DFT results

According to r2SCAN, Sr$_{2}$Cu$_{2}$Al (space group Immm) has a unit-cell volume (10 atoms) of 250.5 Å³. At the mBEEF level, Ga$_{4}$NP$_{2}$Sb (space group P3m1) shows a unit-cell volume (8 atoms) of 160.3 Å³ and a volume per atom of 20.04 Å³. According to r2SCAN, BaN4 (space group Pnma) has a unit-cell volume of 328.0 Å³, a number of atoms in the cell of 20 and a volume per atom of 16.40 Å³. At the r2SCAN+D4 level, ScSI (space group P3m1) shows a unit-cell volume (Z = 1) of 84.42 Å³. At the PBEsol level, SrCu$_{2}$O$_{2}$ (space group I4$_{1}$/amd) shows a unit-cell volume of 285.6 Å³, a number of formula units Z of 4 and a volume per atom of 14.28 Å³. At the r2SCAN level, AgCr$_{4}$SnSe$_{8}$ (space group F-43m) shows a unit-cell volume (56 atoms) of 1276 Å³. At the r2SCAN level, Sb2(AsO4)(PO4) (space group P-1) shows a unit-cell volume of 352.3 Å³ and a number of atoms in the cell of 24. At the LDA level, CsKRb2Br4F4 (space group Amm2) shows a unit-cell volume of 601.9 Å³, a number of formula units Z of 2 and a volume per atom of 25.08 Å³. At the optB88-vdW level, NiS$_{2}$ (space group R-3m) shows a unit-cell volume (hexagonal axes, Z = 3) of 158.8 Å³. According to PBE+U, CuCrTaO$_{4}$ (space group P4$_{1}$22) has a unit-cell volume (Z = 4) of 378.3 Å³. At the r2SCAN level, BaYGe (space group Pnma) shows a unit-cell volume (Z = 4) of 379.1 Å³ and a volume per atom of 31.59 Å³. At the r2SCAN level, α-GeTe (space group R3m) shows a unit-cell volume (hexagonal axes) of 167.9 Å³, a number of formula units Z of 3 and a volume per atom of 27.98 Å³. According to r2SCAN, InGa6As4Sb3 (space group Cm) has a unit-cell volume (28 atoms) of 729.0 Å³ and a volume per atom of 26.04 Å³. According to r2SCAN, LiIn (space group Fd-3m) has a unit-cell volume of 318.7 Å³ and a number of atoms in the cell of 16. At the r2SCAN level, BaMg2MnH8 (space group P42/mmc) shows a unit-cell volume (Z = 2) of 255.8 Å³ and a volume per atom of 10.66 Å³. According to r2SCAN, Sr$_{2}$NH (space group P-3m1) has a unit-cell volume (4 atoms) of 79.01 Å³.